Simulation summary

Task: estimate the r2SCAN+rVV10 result for monoclinic Ba₅AsI₅ (C2/m).
Answer: partial DOS of Ba 5d states at EF per eV and Ba atom 0.86, partial DOS of As 4s states at EF per eV and As atom 0.001, partial DOS of As 4p states at EF per eV and As atom 0.054 and partial DOS of I 5p states at EF per eV and I atom 0.033

Q: What does r²SCAN give for UAuSb2 (P4/nmm)?
A: The partial DOS of U 6d states at EF per eV and U atom is 0.20, the partial DOS of U 5f states at EF per eV and U atom is 0.72, the partial DOS of Au 5d states at EF per eV and Au atom is 0.039, the partial DOS of Sb 5s states at EF per eV and Sb atom is 0.019 and the partial DOS of Sb 5p states at EF per eV and Sb atom is 0.16.

Q: What does r²SCAN give for hexagonal Y₃Pd₂In₄ (P-6)?
A: The partial DOS of Y 4d states at EF per eV and Y atom is 0.55, the partial DOS of Pd 4d states at EF per eV and Pd atom is 0.10, the partial DOS of In 5s states at EF per eV and In atom is 0.022 and the partial DOS of In 5p states at EF per eV and In atom is 0.26.

Task: estimate the r²SCAN result for Sc5TiAl3 (P63/mcm).
Answer: partial DOS of Sc 3d states at EF per eV and Sc atom 1.18, partial DOS of Ti 3d states at EF per eV and Ti atom 0.49 and partial DOS of Al 3p states at EF per eV and Al atom 0.21